Computed values

tetragonal Ca₄AuO₅ (I4/m, No. 87) was studied in RPA@r²SCAN, where its formation enthalpy equals -2.5 eV atom⁻¹.

Within r²SCAN+rVV10, SnS2 (P63/mmc) is found to have a DOS effective mass md* of the conduction band of 1.2 m_e, an electron effective density of states (Nc) at 300 K of 3.2e+19 cm⁻³, an energy separation between the two lowest conduction bands of 0.17 eV, a mh of 1.0 m_e, a valence-band density-of-states effective mass of 6.4 m_e and a Nv at 300 K of 4.1e+20 cm⁻³.

The neutral O interstitial in orthorhombic Zr₃TaN₂ (Cmcm, No. 63) (24-atom supercell) was studied in HSE06 hybrid DFT, where its electronic density of states near the Fermi level (within about 0.4 eV) equals 0.342 states/eV per atom.

tetragonal Ta₂Pt₉In (P4/mmm, No. 123) was studied in r2SCAN meta-GGA, where its tantalum 5d occupation number per atom equals 3.7, its centroid of the occupied Ta 5d PDOS (EF = 0) equals -4.74 eV, its platinum 5d occupation number per atom equals 8.9, its centroid of the occupied Pt 5d PDOS (EF = 0) equals -4.41 eV, its indium 5s occupation number per atom equals 1.2 and its centroid of the occupied In 5s PDOS (EF = 0) equals -7.10 eV.